Calculated properties

Calculations on orthorhombic Ca2Ge3Pd in Fmmm, no. 69 with r2SCAN yield an interband imaginary permittivity ε″ at 0.5 eV of 38, an interband imaginary permittivity ε″ at 0.75 eV of 23, an interband imaginary permittivity ε″ at 1 eV of 10, an interband imaginary permittivity ε″ at 1.25 eV of 8.6, an interband imaginary permittivity ε″ at 1.5 eV of 8.4 and an interband imaginary permittivity ε″ at 2 eV of 15.

Calculations on FeCo3Ga2 in Cmmm with PBEsol yield a near-Fermi-level density of states (DOS, window half-width ≈ 0.4 eV) of 0.599 states/eV per atom, a spin polarization near the Fermi level of -1.43 % and a highest spin magnetic moment among all atomic sites of 2.737 Bohr magnetons.

With r2SCAN, we obtain for triclinic IrRu2V in P1, no. 1 a ρλ along the worst axis of 13.9 ×10⁻¹⁶ Ω m².

With r2SCAN+rVV10 with HSE06 band edges, we obtain for the Te2O5(001)/NaScO2(0001) interface a valence band offset (film relative to the substrate) of 0.09 eV and a conduction band offset (film relative to the substrate) of -2.36 eV.